First-principles data

[r²SCAN] Zr3SnO8 (P-43m), Sn 3d core level, reference: white tin, in space group 141: binding energy E_B (E_VBM = 0) = 484.20 eV, ΔBE = -0.70 eV, core-level shift excluding final-state screening = -2.37 eV, core-level shift due to final-state effects = 1.67 eV
[r²SCAN] monoclinic LaPSe4 (P21/m, No. 11), Se 3d XPS peak, reference: 2H-NbSe2, in space group 194: binding energy E_B (E_VBM = 0) = 53.41 eV, ΔBE = 0.31 eV, core-level shift excluding final-state screening = -0.48 eV, core-level shift due to final-state effects = 0.79 eV
[r²SCAN] rhombohedral Li2TaNbO6 (R3, No. 146), Ta 4f XPS peak, reference: tantalum, in space group 229: binding energy E_B (E_VBM = 0) = 23.12 eV, ΔBE = 1.52 eV, core-level shift excluding final-state screening = -0.34 eV, core-level shift due to final-state effects = 1.86 eV
[HSE] BaLa2PtO5 (P4/mbm), Ba 3d5/2 core level: binding energy E_B (E_VBM = 0) = 774.81 eV
[r²SCAN] orthorhombic perovskite calcium titanium oxide, Ca 2p XPS peak, reference: calcium, in space group 225: binding energy E_B (E_VBM = 0) = 343.72 eV, ΔBE = -2.48 eV, core-level shift excluding final-state screening = -4.80 eV, core-level shift due to final-state effects = 2.32 eV
[HSE] trigonal SrGe4O9 (P321, No. 150), Ge 3d5/2 XPS peak: binding energy E_B (E_VBM = 0) = 28.18 eV
[r²SCAN] orthorhombic copper niobate (Pbcn, No. 60), O 1s XPS peak, reference: IrO2, in space group 136: binding energy E_B (E_VBM = 0) = 528.51 eV, ΔBE = -1.49 eV, core-level shift excluding final-state screening = -2.55 eV, core-level shift due to final-state effects = 1.06 eV
[r²SCAN] wolframite-type nickel molybdate, Mo 3d XPS peak, reference: molybdenum, in space group 229: binding energy E_B (E_VBM = 0) = 230.22 eV, ΔBE = 2.32 eV, core-level shift excluding final-state screening = 1.25 eV, core-level shift due to final-state effects = 1.07 eV